## β1-Ni3Si
r²SCAN results
EPC constant λ: 0.13
partial λ of the lowest three phonon branches relative to λ_tot: 53 %
critical temperature for superconductivity: 0.00 K
superconducting critical temperature T_c (anisotropic calculation): 0.00 K
renormalized Sommerfeld coefficient γ_0(1 + λ_ep): 6.2 mJ/(K² mol of formula units)
total density of states at E_F (spin up + spin down): 0.59 per eV per atom